Rb2PbCoF6 (C2/m); r2SCAN+U; field gradient Vzz (Rb): -0.82 ×10²¹ V/m²; field gradient's asymmetry (Rb): 0.94; quadrupole coupling size (Rb): 2.63 MHz; highest NQR line (Rb): 1.50 MHz; field gradient Vzz (Pb): -2.33 ×10²¹ V/m²; field gradient's asymmetry (Pb): 0.78
Sc2Rh4SnGe (P4/nmm); GGA-PBEsol; calculated band gap: 0.00 eV
Tl₂HgSiSe₄ (I4̄2m, No. 121), n-type carriers; r2SCAN + spin-orbit coupling (remark: The undoped crystal's own electrons and holes change the coefficient by 10 μV/K or more up to 10¹⁸ per cm³ at 900 K, and the second set's often at heavier doping and lower temperature too. Those values hang on the gap, and on giving electrons and holes the same relaxation time. r2SCAN usually makes a gap too narrow. HSE06 gives these bands a gap of 1.10 eV); Seebeck coefficient at 600 K (doping 1e+18 per cm³): -537 μV/K; Seebeck coefficient at 600 K (doping 1e+19 per cm³): -341 μV/K; Seebeck coefficient at 600 K (doping 1e+20 per cm³): -166 μV/K; Seebeck coefficient at 600 K (doping 1e+21 per cm³): -45 μV/K
W₂MoPt (Pmmm, No. 47); MACE-MPA-0 (machine-learned potential); formation energy: 0.05 eV/atom
La₂Ir₄AuGe₃ (P4̄m2, No. 115); r2SCAN meta-GGA; shear modulus: 42.0 GPa; Young's modulus: 116 GPa; Poisson ratio: 0.38; density: 12.7 g/cm³; hydrostatic bulk modulus: 160 GPa; universal anisotropy index: 0.10
Pb₂InUS₆ (R3, No. 146); r2SCAN+rVV10; nearest neighbours (In–S): 2.58 Å; nearest neighbours (U–S): 2.59 Å; nearest neighbours (Pb–S): 2.95 Å
ZrTi₂VN₄ (F222, No. 22); r2SCAN+rVV10; density of states within about 0.4 eV of the Fermi level: 0.388 states/eV per atom; largest spin moment on one atom: 1.751 μB
Er2Ge2O7 (P41212), Er on Ge's site; HSE06 hybrid DFT (remark: further charges may be stable; 4f levels left out); transition level above valence band (0/-1): 1.68 eV; transition level below conduction band (0/-1): 4.09 eV
Cs2Pu2Cl7 (Cmmm); r2SCAN+U; site moments (Pu): 5.18 μB
Mg2Au5 (C2/c); r2SCAN meta-GGA; nearest neighbours (Mg–Au): 2.78 Å
Ca₂Au₄GaGe₃ (P4̄m2, No. 115), at a pressure of 4 GPa; r2SCAN meta-GGA (remark: doubtful: the average over energy may be far from the value at the Fermi level itself, and can even change the other way); density of states within about 0.2 eV of the Fermi level: 0.372 states/eV per atom
Sr3CdC4N8 (R-3m); PET-OMAD-S (machine-learned potential); bulk modulus: 65 GPa
hafnium(IV) selenide (HfSe₂) (R3̄m, No. 166), -1.5% biaxial strain parallel to (0001); rev-vdW-DF2; volume: 25.2 Å³/atom
CaPdIrO₆ (P3̄1c, No. 163); r2SCAN meta-GGA; mean electron effective mass: 38.00 m_e
Ni₂ZrSn (Fm3̄m, No. 225), neutral point defect v_{Sn}, μ_Sn at the Sn-rich limit; r2SCAN meta-GGA (remark: ends as Ni on Sn's site beside a vacancy of Ni); unrelaxed formation energy: 3.63 eV; change of net moment: 0.0 μB
MgBi2Te4 (R-3m); optB86b-vdW; formation energy: -0.41 eV/atom
TaZn₈ (I4/mmm, No. 139); r2SCAN meta-GGA; reflectance (450 nm): 60 %; reflectance (550 nm): 59 %; reflectance (633 nm): 59 %; reflectance (650 nm): 60 %
In₅P₃S₃ (Pmm2, No. 25); r2SCAN+rVV10; bulk modulus: 43 GPa
MgGa₂GeN₄ (I4̄2m, No. 121), temperature: 300; r2SCAN+rVV10; lattice thermal conductivity along c at 300 K by the Boltzmann equation in r2SCAN: 95.01 W/(m K)
CaAg2PbSSe3 (P1); PET-MAD-S 1.6 (machine-learned potential); volume: 25.9 Å³/atom
Ag₂CuHgF₆ (P2₁/c, No. 14); r2SCAN+U; other spins edge below the valence band top: 0.01 eV; other spins edge above the conduction band bottom: 0.04 eV
ScMgPdSn (F4̄3m, No. 216); r2SCAN meta-GGA; unscreened plasma energy of free electrons: 4.97 eV; lowest plasmon: 12.82 eV; plasmonic quality −ε1/ε2 at 633 nm: 0.25; sunlight absorbed by an opaque piece: 44 %; daylight through a 10 nm film: 44 %; mean interband ε2 from 800 to 2500 nm: 28
FeP4O12 (Pnma); r2SCAN+U; electron density of states mass: 19 m_e; effective density of conduction states at 300 K: 2e+21 per cm³; distance to the next conduction band of its spin: 0.00 eV; hole mass: 12 m_e; hole density of states mass: 7.9 m_e; effective density of valence states at 300 K: 5.6e+20 per cm³
bcc V(100) deposited on orthorhombic PtSi(100), fit 3; r2SCAN+rVV10; work of separation: 4.42 J/m²; shortest distance across: 2.35 Å; contact potential: -1.13 eV